Computed values

Ce2UN4 (Pbam) / r2SCAN meta-GGA / energy above hull 0.0 meV/atom / cohesive energy 6.37 eV/atom / states at Fermi level 0.83 per eV per atom / unenhanced Sommerfeld coefficient 13.72 mJ/(mol K²) / density 8.83 g/cm³ / formation energy with spin-orbit coupling -1.743 eV/atom
LaYRh2 (Amm2) / r2SCAN meta-GGA / energy above hull 67 meV/atom / cohesive energy 5.51 eV/atom / states at Fermi level 0.26 per eV per atom / unenhanced Sommerfeld coefficient 2.44 mJ/(mol K²) / density 8.08 g/cm³